{"formula": "Hf2RuIn", "sg": "P4/mmm", "xc": "DFT-r2SCAN", "CIE 1976 lightness": 78, "a* value": 1, "CIE 1976 b* coordinate": 0.00, "chroma C*": 1}